Calculated properties

Within r²SCAN, orthorhombic Fe₅CoPt₄ (Pmmm, no. 47) is found to have a PDOS(EF) of iron 3d orbitals per eV per atom of Fe of 0.72, a PDOS(EF) of cobalt 3d orbitals per eV per atom of Co of 0.48 and a PDOS(EF) of platinum 5d orbitals per eV per atom of Pt of 0.20.
tetragonal Ca₄PS₂Cl (I4/mmm, no. 139) was studied in r²SCAN, where its effective mass of conduction electrons within the a–b plane equals 0.38 m_e and its me* along c equals 0.61 m_e.
Within r²SCAN, rhombohedral Co₂Ni₄Cu (R3̄m, no. 166) is found to have a formation energy of 0.02 eV atom⁻¹.
orthorhombic CaLuNO (Pmma, no. 51) was studied in HSE, where its calculated direct band gap equals 2.479 eV.
Within r²SCAN, GdPdTl (P-62m) is found to have an absorptive part of the interband relative permittivity at 0.5 eV of 46, an absorptive part of the interband relative permittivity at 0.75 eV of 29, an absorptive part of the interband relative permittivity at 1 eV of 30, an absorptive part of the interband relative permittivity at 1.25 eV of 28, an absorptive part of the interband relative permittivity at 1.5 eV of 24 and an absorptive part of the interband relative permittivity at 2 eV of 18.
Within HSE, tetragonal Rb₂ZnF₄ (I4/mmm, no. 139) (keeping the Rb₂CdF₄ lattice) (remark: doubtful: two programs disagree under PBEsol) is found to have a lowest optical phonon frequency at Γ (imaginary shown as negative) of -55.62 1/cm.
monoclinic Cu₂CdSiTeSe₃ (Cm, no. 8) was studied in r²SCAN, where its elastic stiffness C44 equals 34.5 GPa, its elastic stiffness C55 equals 34.6 GPa, its elastic stiffness C66 equals 16.2 GPa, its elastic stiffness C15 equals 0.6 GPa, its elastic stiffness C25 equals -0.3 GPa and its elastic stiffness C35 equals 0.6 GPa.
A neutral Se-on-Pt antisite (site 1 of 3) in Pt5Se8Te2 (P-3m1) (45-atom cell) was studied in r²SCAN+D3(BJ), where its mean outward relaxation of the nearest neighbours around the defect equals 0.141 Å and its largest displacement magnitude among host-lattice atoms equals 0.203 Å.
orthorhombic KGaCl₄ (Pnna, no. 52) was studied in r²SCAN+rVV10, where its elastic stiffness C11 equals 31.8 GPa, its elastic stiffness C12 equals 12.5 GPa, its elastic stiffness C13 equals 8.8 GPa, its elastic stiffness C22 equals 20.3 GPa, its elastic stiffness C23 equals 5.4 GPa and its elastic stiffness C33 equals 28.2 GPa.
Within r²SCAN+rVV10, amorphous Sn63Ga22Zn15 oxide (remark: a learned potential made the glass) is found to have a Cahill-Pohl minimum thermal conductivity at room temperature of 0.98 W/(m·K), a high-temperature amorphous limit of thermal conductivity (Cahill–Pohl) of 1.1 W/(m·K), a vL of 5.27 km s⁻¹ and a transverse acoustic velocity of 2.71 km s⁻¹.
Within r²SCAN+U shifted to the HSE06 gap, triclinic AgCr₂O₆ (P1̄, no. 2) is found to have a calculated absorption onset energy minus bandgap of 0.16 eV, a direct absorption edge (α = 10 μm⁻¹) of 2.22 eV, a 589 nm absorption coefficient due to k-conserving transitions of 6.5 per μm and a maximum theoretical PV efficiency for a 0.5-micrometer-thick absorber (direct absorption only) of 22.0 %.
Within PBE0, orthorhombic Ca₅Ga₆O₁₄ (Cmc2₁, no. 36) (remark: without LO-TO splitting) is found to have a maximum zone-center phonon frequency (no LO-TO splitting) of 791 1/cm.
Within HSE06+D3(BJ), Pt4Se3S5 (P3m1) (remark: doubtful: it relaxed to a cell whose proportions differ from the given one's by over 8%) is found to have an average volume per atom of 17.7 Å^3/atom.
rhombohedral Ca₂Rh₃Bi (R3̄m, no. 166) was studied in r²SCAN, where its ⟨q_Bader⟩(Ca) equals 1.35 e, its ⟨q_Bader⟩(Rh) equals -0.84 e and its ⟨q_Bader⟩(Bi) equals -0.17 e.
Within r²SCAN, a (101̄)-oriented monoclinic Hf₃CoGe₃ surface (C2/m, no. 12) (ISPIN = 1) is found to have a surface energy σ of 1.82 J/m^2.
Ba2Pt3AuGa4 (P-4m2) was studied in r²SCAN, where its modulus of rigidity equals 16.9 GPa, its Young's modulus of elasticity equals 47.5 GPa, its ν equals 0.41, its D_calc equals 10.3 g/cm³, its bulk modulus −V(∂P/∂V) equals 88.2 GPa and its universal elastic anisotropy (AU) equals 2.8.
Within r²SCAN, orthorhombic C₃H₁₀Mn₂N₂Se₂ (Cmc2₁, no. 36) is found to have a Curie–Weiss temperature of -573 K.
the RuAl(111)/NiTiO₃(0001) contact was studied in r²SCAN+rVV10 with HSE06 band edges (remark: this method failed a lab check: a barrier's change between two metals on one substrate), where its n-type Schottky barrier equals 1.76 eV and its p-type Schottky barrier equals 2.40 eV.
UOI (C2/m) was studied in r²SCAN+rVV10 shifted to the HSE06 gap, where its calculated absorption onset energy minus bandgap equals 0.00 eV, its direct absorption edge (α = 10 μm⁻¹) equals 2.34 eV, its 589 nm absorption coefficient due to k-conserving transitions equals 6.6 per μm and its maximum theoretical PV efficiency for a 0.5-micrometer-thick absorber (direct absorption only) equals 22.1 %.
monoclinic CoSi₃P₃ (P2₁, no. 4) was studied in r²SCAN, where its electron effective mass along b equals 0.47 m_e, its me* at 18° from the (100) plane normal equals 0.86 m_e and its effective electron mass at 18° to the c direction equals 2.3 m_e.
orthorhombic Nb₅Rh₆Au (Immm, no. 71) was studied in r²SCAN, where its average volume per atom equals 15.6 Å^3/atom.
Within PET-OMat-S (machine-learned potential), monoclinic RuFeP₂ (P2₁/m, no. 11) is found to have a polycrystalline shear modulus in the Voigt-Reuss-Hill approximation of 104.3 GPa, a VRH-averaged elastic modulus E of 266.8 GPa, a ν (Hill average) of 0.279, a vL (polycrystal) of 6.835 km s⁻¹, a transverse acoustic velocity vT in polycrystalline form of 3.786 km s⁻¹ and a Debye temperature from elastic constants of 541.3 K.
Within r²SCAN+rVV10, orthorhombic SrPdBi₂ (Cmcm, no. 63) is found to have an electric field gradient Vzz at Sr of -0.72 ×10²¹ V/m², an EFG asymmetry parameter η at the Sr site of 0.11, an abs(CQ) for Sr of 5.32 MHz, a max. NQR freq. (Sr) of 0.885 MHz, an electric field gradient Vzz at Pd of -2.36 ×10²¹ V/m² and an EFG asymmetry parameter η at the Pd site of 0.86.
Within r²SCAN, hexagonal Sr₂AuGa₃ (P6̄m2, no. 187) is found to have a magnetic moment per atom of 0.09 μB/atom.
Within r²SCAN, amorphous 54.4SiO₂-43.1SrO-2.6La₂O₃ (mol%) (remark: a learned potential made the glass) is found to have a formation energy per atom of -3.173 eV atom⁻¹.
K2PdO2 (Immm) was studied in r²SCAN, where its relative change in cell parameter a (%) for a relative volume change of 1% equals 0.15, its percent change in lattice parameter b per 1% change in volume equals 0.32 and its % change in c per 1% change in cell volume equals 0.53.
Within HSE, trigonal RaBi₂O₆ (P3̄1m, no. 162) is found to have a calculated direct band gap of 2.692 eV.
rock-salt LaS (Fm3̄m, no. 225) was studied in r²SCAN+rVV10, where its one-dimensional r.m.s. amplitude of vibration of lanthanum atoms at 0 K equals 0.036 Å and its one-dimensional r.m.s. amplitude of vibration of sulfur atoms at 0 K equals 0.049 Å.
Y6MnSi2S14 (P3) was studied in HSE, where its calculated VBM–CBM gap equals 2.49 eV.
Sr2Pd4CuAs3 (P-4m2) was studied in r²SCAN, where its electric field gradient Vzz at Sr equals -0.36 ×10²¹ V/m², its EFG asymmetry parameter η at the Sr site equals 0.34, its abs(CQ) for Sr equals 2.62 MHz, its max. NQR freq. (Sr) equals 0.433 MHz, its electric field gradient Vzz at Cu equals 2.88 ×10²¹ V/m² and its EFG asymmetry parameter η at the Cu site equals 0.00.
Rb2PtCl6 (Fm-3m) (at 300 K) was studied in r²SCAN+rVV10, where its phononic part of the thermal conductivity equals 0.93 W/(m·K), its lattice contribution to thermal conductivity in the isotopically pure limit equals 0.95 W/(m·K), its lattice thermal conductivity of a polycrystal with 100 nm grains equals 0.82 W/(m·K), its lattice thermal diffusivity (D_lat) equals 0.63 mm²/s, its isochoric heat capacity Cv equals 1.48 MJ/(m³ K) and its anharmonic phonon linewidth as a percentage of phonon frequency (weighted by heat capacity) equals 4.4.
Within r²SCAN, Ruddlesden-Popper Sr2TiO4 (I4/mmm) is found to have a relative change in cell parameter a (%) for a relative volume change of 1% of 0.33 and a % change in c per 1% change in cell volume of 0.34.